First-principles data

According to r²SCAN+rVV10, InHoTe₂ in R3̄m has a unit cell volume (hexagonal axes, Z = 3) of 394.0 Å³.

According to PET-OMAD-S (machine-learned potential), ordered Ga₀.₇₅Al₀.₂₅Sb in Pm has a unit cell volume (8 atoms) of 229.4 Å³.

At the r2SCAN level, Ti₃Sc₄O₁₂ in P1̄ shows a unit cell volume of 203.7 Å³ and a number of formula units Z of 1.

At the SevenNet-l3i5 (machine-learned potential) level, Sn₂Ag₆Ca in P4/mmm (remark: doubtful: it relaxed to a cell whose proportions differ from the given one's by over 8%) shows a unit cell volume of 197.1 Å³ and a number of formula units Z of 1.

According to r2SCAN, spinel nickel germanate has a unit cell volume (56 atoms) of 555.8 Å³.

At the r²SCAN+U level, MoYSr₂O₆ in C2/m shows a unit cell volume (20 atoms) of 279.2 Å³.

According to MEAM (force field), NiCo₂Fe in P4mm has a unit cell volume of 45.05 Å³ and a number of atoms in the cell of 4.

According to r2SCAN, wurtzite indium phosphide has a unit cell volume (4 atoms) of 103.0 Å³.